Computed values

According to PET-OMAD-S (machine-learned potential), In4Bi3Sb [P-43m] has a volume of the unit cell (Z = 1) of 296.5 Å³.
According to DFT-PBEsol, lithium orthoantimonate (Li3SbO4) [I4/mmm, #139] has a unit cell volume (Z = 2) of 146.7 Å³.
At the DFT-r2SCAN level, BaCaMgTe3 [Pnma] shows a cell volume V (Z = 4) of 841.7 Å³.
According to r2SCAN+D3(BJ), Cs3 Rb1 Te2 [P-4m2, #115] has a cell volume V of 340.5 Å³ and a number of formula units Z of 1.
According to DFT (LDA), Co1 Hg1 S2 [P63/mmc, #194] has a cell volume V (8 atoms) of 137.6 Å³.
At the DFT-r2SCAN level, In3Ga4N3As4 [R3m] shows a unit cell volume (hexagonal axes, 42 atoms) of 826.9 Å³ and a volume per atom of 19.69 Å³.
At the SevenNet-0 (machine-learned potential) level, barium hexafluorosilicate (BaSiF6) [Fm-3m, #225] shows a volume of the conventional unit cell of 651.0 Å³ and a number of atoms in the cell of 32.
According to PET-OMAD-S (machine-learned potential), Cd3 Hg3 S3 Se1 Te2 [P31m, #157] has a unit cell volume of 343.0 Å³ and a number of formula units Z of 1.
According to r2SCAN+U, Ca1 Ni2 O10 P2 [Fddd, #70] has a cell volume V of 1309 Å³, a number of atoms in the cell of 120 and a volume per atom of 10.91 Å³.
According to r2SCAN+rVV10, brannerite-type zinc metavanadate has a volume of the conventional unit cell (18 atoms) of 193.9 Å³ and a volume per atom of 10.77 Å³.
At the TM level, C4 Hf1 Si1 Ti2 [P3m1, #156] shows a unit cell volume (Z = 1) of 103.3 Å³.
According to DFT-r2SCAN, Au1 Bi3 Ca6 Cu2 [Immm, #71] has a unit cell volume of 642.4 Å³ and a number of formula units Z of 2.
According to DFT-r2SCAN, CaZnP [C2/m] has a volume of the unit cell (12 atoms) of 253.8 Å³.
According to DFT-r2SCAN, Al3 As3 Ga4 Sb4 [R3m, #160] has a cell volume (hexagonal axes, 42 atoms) of 1109 Å³.
At the vdW-DF3-opt2 level, thallium vanadium sulfide (Tl3VS4) [I-43m, #217] shows a volume of the conventional unit cell (Z = 2) of 424.6 Å³.
At the HSE12s+SOC level, Pd3PtGe4 [Pm] shows a unit cell volume (Z = 1) of 128.0 Å³.